Simulation summary

SCAN+rVV10 predicts that Cu2 Ga1 Zr1 [Fm-3m] (uniaxial [111] strain of -1.5%) has an electronic density of states near the Fermi level (within about 0.2 eV) of 0.270 states/eV per atom, an average vF of 8.146 10⁵ m/s, a strain-induced change in total energy of 0.830 meV atom⁻¹ and a longitudinal stress in uniaxial tension (+) or compression (−) of -2.301 GPa.